r2SCAN predicts that tetragonal Cs2CdO2 in I4/mmm has a unit cell volume (10 atoms) of 285.6 Å³. r²SCAN+rVV10 predicts that rhombohedral Ba2AlSe3 in R-3c has a cell volume V (hexagonal axes, Z = 12) of 2318 Å³. HSE06 predicts that ZrRuPdGa in I-4m2 has a unit-cell volume (Z = 2) of 125.8 Å³. PBE predicts that tetragonal germanium(IV) oxide in I-4m2 has a cell volume of 424.9 Å³ and a number of atoms in the cell of 24. LAK gives cubic ZrMoW4 in F-43m a conventional cell volume (Z = 4) of 431.2 Å³. r²SCAN+rVV10 gives monoclinic Rb4CuPdS4 in C2/m a cell volume (20 atoms) of 514.8 Å³. r2SCAN predicts that Ca2NbN3 in C2/c has a unit-cell volume (48 atoms) of 755.4 Å³. PBEsol gives trigonal Zr4V2C3 in P31m a cell volume (Z = 1) of 131.0 Å³. PBE+rVV10L gives hexagonal TaReMoP3 in P-6 a cell volume of 88.49 Å³, a number of formula units Z of 1 and a volume per atom of 14.75 Å³. r²SCAN+rVV10 predicts that triclinic Tb6NiBr10 in P-1 has a cell volume V (17 atoms) of 515.4 Å³ and a volume per atom of 30.32 Å³. r²SCAN+rVV10 predicts that gallium(III) antimonide has a volume of the conventional unit cell of 227.8 Å³ and a number of formula units Z of 4. r2SCAN gives orthorhombic hafnium germanate in Cmmm a volume of the conventional unit cell of 130.8 Å³ and a number of formula units Z of 2. r2SCAN gives CsCaAcTe3 in Cmcm a unit-cell volume (24 atoms) of 1114 Å³. r2SCAN gives post-perovskite calcium ruthenium trioxide a cell volume (20 atoms) of 223.2 Å³. PBEsol predicts that rhombohedral CaHfSb2 in R-3m has a cell volume (hexagonal axes, 12 atoms) of 322.8 Å³. MACE-MPA-0 (machine-learned potential) gives Ti2Ni2GeSi in Pmn21 a unit-cell volume of 164.4 Å³ and a number of formula units Z of 2. SCAN+rVV10 gives Zr2BiAs in R-3m a unit cell volume (hexagonal axes) of 274.0 Å³, a number of atoms in the cell of 12 and a volume per atom of 22.83 Å³. r2SCAN gives fluorite-type rhodium dihydride a unit cell volume (Z = 4) of 81.00 Å³. HSE06 gives tetragonal MnFe3Ni12 in P4/mmm a cell volume of 180.7 Å³ and a number of atoms in the cell of 16. r2SCAN predicts that Cu2CdSnS2Te2 in Fmm2 has a volume of the unit cell (32 atoms) of 814.9 Å³. HISS gives V4AuSiC2 in P-6m2 a volume of the unit cell (Z = 1) of 92.10 Å³ and a volume per atom of 11.51 Å³. r2SCAN gives SbSeI in Pnma a unit cell volume of 406.6 Å³, a number of formula units Z of 4 and a volume per atom of 33.88 Å³. rev-vdW-DF2 predicts that CdSnZnO3 in P4mm has a cell volume V of 187.5 Å³ and a number of formula units Z of 2. r²SCAN+rVV10 gives monoclinic Ho4BBr5 in C2/m a conventional cell volume of 523.4 Å³ and a number of atoms in the cell of 20.